Simulation summary

We ran r2SCAN+SOC on Mn2Ni4GaAl (P4/mmm, no. 123) and found that its m_L(Ni) with spins along the c direction is 0.036 μ_B and its m_orb(Ni) for M ∥ a is 0.026 μ_B.
We ran r2SCAN+SOC on Cu2MnTi3Se8 (R-3m, no. 166) and found that its m_L(Cu) with spins along the c direction is 0.002 μ_B, its m_L(Ti) with spins along the c direction is -0.004 μ_B, its m_orb(Cu) for M ∥ a is 0.004 μ_B and its m_orb(Ti) for M ∥ a is -0.008 μ_B.
We ran r2SCAN+SOC on Fe2Rh6B (Fm-3m, no. 225) and found that its m_orb(Fe) for M ∥ a is 0.057 μ_B and its m_orb(Rh) for M ∥ a is 0.011 μ_B.
When Fe6CoIr (Cmmm, no. 65) is calculated with r2SCAN+SOC, the m_L(Co) with spins along the c direction is 0.064 μ_B.
We ran r2SCAN+SOC on ScZr2Co2 (P4/mbm) and found that its m_L(Co) with spins along the c direction is 0.051 μ_B and its m_orb(Co) for M ∥ a is 0.052 μ_B.
We ran r2SCAN+SOC on VNi9Cu2 (P4/mmm, no. 123) and found that its m_L(V) with spins along the c direction is -0.004 μ_B, its m_L(Cu) with spins along the c direction is 0.004 μ_B, its m_orb(V) for M ∥ a is -0.003 μ_B and its m_orb(Cu) for M ∥ a is 0.004 μ_B.
We ran r2SCAN+SOC on CoIr2 (I4/mmm, no. 139) and found that its m_L(Co) with spins along the c direction is 0.078 μ_B and its m_orb(Co) for M ∥ a is 0.092 μ_B.
When ordered Hf0.5Ti0.5Mn (P4/mmm, no. 123) is calculated with r2SCAN+SOC, the m_L(Mn) with spins along the c direction is -0.021 μ_B, the Ti orbital moment for magnetization along [110] is -0.019 μ_B and the Mn orbital moment for magnetization along [110] is -0.023 μ_B.
We ran r2SCAN+SOC on Cr2AsSe (P-6m2, no. 187) and found that its m_orb(Se) for M ∥ a is 0.006 μ_B.
We ran r2SCAN+SOC on CrFe14Zn (Cmmm, no. 65) and found that its m_L(Cr) with spins along the c direction is -0.022 μ_B.
We ran r2SCAN+SOC on Mn2CoB2 (Cmmm, no. 65) and found that its m_orb(Co) for M ∥ a is 0.056 μ_B and its m_L(Co) with spins along the c direction is 0.052 μ_B.
We ran r2SCAN+SOC on Ir2VIn (P4/mmm) and found that its m_orb(Ir) for M ∥ a is 0.020 μ_B, its m_orb(V) for M ∥ a is 0.030 μ_B, its m_L(Ir) with spins along the c direction is -0.001 μ_B and its m_L(V) with spins along the c direction is 0.046 μ_B.
We ran r2SCAN+SOC on tau-boride Ti2Co21B6 and found that its m_orb(Ti) for M ∥ a is -0.010 μ_B.
When Ti2MoCo (P4/mmm) is calculated with r2SCAN+SOC, the m_L(Ti) with spins along the c direction is -0.007 μ_B, the m_L(Co) with spins along the c direction is 0.047 μ_B and the m_orb(Co) for M ∥ a is 0.045 μ_B.
We ran r2SCAN+SOC on KYVBr6 (P-31c, no. 163) and found that its m_L(V) with spins along the c direction is -0.009 μ_B and its V orbital moment for magnetization along [1 −1 0] is -0.008 μ_B.
When MnMoS4 (Cmm2) is calculated with r2SCAN+SOC, the m_orb(Mn) for M ∥ a is -0.003 μ_B, the m_orb(Mo) for M ∥ a is -0.010 μ_B, the m_L(Mn) with spins along the c direction is -0.007 μ_B and the m_L(Mo) with spins along the c direction is -0.006 μ_B.
When CoRuZnSn (F-43m, no. 216) is calculated with r2SCAN+SOC, the Co orbital moment for magnetization along [1 −1 1] is 0.044 μ_B and the Co orbital moment for magnetization along [110] is 0.043 μ_B.
We ran r2SCAN+SOC on Hf2Fe5B4 (Fmmm, no. 69) and found that its m_L(Hf) with spins along the c direction is -0.007 μ_B.
We ran r2SCAN+SOC on CoNi12Ga3 (P4/mmm, no. 123) and found that its m_L(Co) with spins along the c direction is 0.072 μ_B and its m_orb(Co) for M ∥ a is 0.075 μ_B.
We ran r2SCAN+SOC on HfZrFe (C2/m, no. 12) and found that its orbital moment of Fe with magnetisation in the [0.24 0 1] direction is 0.029 μ_B and its μ_orb of Fe (spins ∥ b) is 0.027 μ_B.
When MgMnV2O6 (Cm, no. 8) is calculated with r2SCAN+SOC, the orbital moment of Mn with magnetisation in the [0.25 −0.30 1] direction is -0.003 μ_B and the orbital moment of Mn with magnetisation in the [−0.26 1 0.23] direction is -0.002 μ_B.
We ran r2SCAN+SOC on TiSiTe3 (R-3) and found that its orbital moment of Ti with magnetisation in the [−0.08 1 −0.92] direction is -0.026 μ_B and its orbital moment of Ti with magnetisation in the [−0.11 1 0.13] direction is -0.013 μ_B.
We ran r2SCAN+SOC on NiRuRhPt (I-4m2) and found that its μ_orb of Ru (spins ∥ b) is 0.003 μ_B.
When CoRh5 (Pmmm, no. 47) is calculated with r2SCAN+SOC, the m_L(Co) with spins along the c direction is 0.095 μ_B and the μ_orb of Co (spins ∥ b) is 0.086 μ_B.
When ZrMnCoSi2 (I-4m2) is calculated with r2SCAN+SOC, the m_L(Co) with spins along the c direction is 0.037 μ_B and the m_orb(Co) for M ∥ a is 0.056 μ_B.
When VWCo6 (P-6m2, no. 187) is calculated with r2SCAN+SOC, the m_L(V) with spins along the c direction is -0.013 μ_B and the m_orb(V) for M ∥ a is -0.011 μ_B.
When VC10N2H8F3 (I222, no. 23) is calculated with r2SCAN+SOC, the μ_orb of V (spins ∥ b) is -0.041 μ_B and the m_orb(V) for M ∥ a is -0.031 μ_B.
When Fe5CoSi2 (P-4m2, no. 115) is calculated with r2SCAN+SOC, the m_L(Co) with spins along the c direction is 0.032 μ_B and the m_orb(Co) for M ∥ a is 0.035 μ_B.
When RhPd14Pt (Amm2) is calculated with r2SCAN+SOC, the m_orb(Rh) for M ∥ a is 0.091 μ_B, the m_orb(Pt) for M ∥ a is 0.166 μ_B, the m_L(Rh) with spins along the c direction is 0.084 μ_B and the m_L(Pt) with spins along the c direction is 0.184 μ_B.
When NiRh4Zn2Sn (P4/mmm, no. 123) is calculated with r2SCAN+SOC, the m_L(Ni) with spins along the c direction is 0.100 μ_B and the m_orb(Ni) for M ∥ a is 0.096 μ_B.
We ran r2SCAN+SOC on CoNiRhIr (R3m, no. 160) and found that its m_L(Co) with spins along the c direction is 0.089 μ_B, its m_L(Ni) with spins along the c direction is 0.059 μ_B and its m_orb(Ni) for M ∥ a is 0.050 μ_B.
When CuMnCl6 (C2/m, no. 12) is calculated with r2SCAN+SOC, the μ_orb of Cu (spins ∥ b) is 0.024 μ_B and the orbital moment of Cu with magnetisation in the [0.53 0 1] direction is 0.026 μ_B.